DFT results

Rb3U2O5F2 in Cmcm was studied in r2SCAN+U shifted to the HSE06 gap, where its refractive index at 589 nm (along a) equals 1.90, its refractive index at 589 nm (along b) equals 1.81 and its refractive index at 589 nm (along c) equals 1.91. BaScBS$_4$ in P2$_1$/m, No. 11 was studied in r2SCAN shifted to the HSE06 gap, where its refractive index at 589 nm (at 44° from c) equals 2.50, its refractive index at 589 nm (along b) equals 2.56 and its refractive index at 589 nm (at 26° from a) equals 2.61. C$_{12}$H$_{36}$Cl$_2$P$_4$W in I$\bar{4}$2m, No. 121 was studied in r2SCAN+rVV10 shifted to the HSE06 gap, where its refractive index at 589 nm (across c) equals 1.83 and its refractive index at 589 nm (along c) equals 1.78. W$_3$Te$_2$Se$_4$ in P3m1, No. 156 was studied in r2SCAN shifted to the HSE06 gap with spin–orbit coupling, where its refractive index at 589 nm (across c) equals 4.57 and its refractive index at 589 nm (along c) equals 3.34. Within r2SCAN shifted to the HSE06 gap, silver arsenate (Ag$_3$AsO$_4$) in C2/c, No. 15 is found to have a refractive index at 589 nm (at 45° from a) of 2.26, a refractive index at 589 nm (along b) of 2.37 and a refractive index at 589 nm (at 20° from c) of 2.37. Cs$_2$CrRhS$_4$ in C2/c, No. 15 was studied in r2SCAN+rVV10 shifted to the HSE06 gap, where its refractive index at 589 nm (at 18° from c) equals 2.20, its refractive index at 589 nm (at 46° from a) equals 2.41 and its refractive index at 589 nm (at 8° from b) equals 3.89. Ag$_2$GaBSe$_4$ in I$\bar{4}$, No. 82 was studied in r2SCAN shifted to the HSE06 gap, where its refractive index at 589 nm (across c) equals 3.06 and its refractive index at 589 nm (along c) equals 3.03. Al2O3 in Pbcn was studied in r2SCAN shifted to the HSE06 gap, where its refractive index at 589 nm (along a) equals 1.75, its refractive index at 589 nm (along b) equals 1.75 and its refractive index at 589 nm (along c) equals 1.76. Experiment gives Al2O3 (sapphire, R-3c) a refractive index of 1.76 (single crystal, at 1000 nm, in the basal plane) and a refractive index of 1.76 (single crystal, along c, fast axis). Within r2SCAN+rVV10 shifted to the HSE06 gap, C$_6$H$_8$AgBrN$_2$ in P2$_1$/c, No. 14 is found to have a refractive index at 589 nm (along b) of 1.74, a refractive index at 589 nm (at 28° from a) of 1.88 and a refractive index at 589 nm (at 17° from c) of 1.93. C26H32N4NiO4P2S4 in P-1 was studied in r2SCAN+rVV10 shifted to the HSE06 gap, where its refractive index at 589 nm (at 40° from c) equals 1.72, its refractive index at 589 nm (at 62° from c) equals 1.83 and its refractive index at 589 nm (at 27° from b) equals 1.94. Within r2SCAN shifted to the HSE06 gap, Y$_2$BiIrO$_8$ in Cmmm, No. 65 is found to have a refractive index at 589 nm (along a) of 2.85, a refractive index at 589 nm (along b) of 2.34 and a refractive index at 589 nm (along c) of 3.21. Within r2SCAN shifted to the HSE06 gap, BaNd$_2$Mo$_4$O$_{16}$ in C2/c, No. 15 is found to have a refractive index at 589 nm (along b) of 2.10, a refractive index at 589 nm (at 44° from a) of 2.10 and a refractive index at 589 nm (at 45° from c) of 2.12.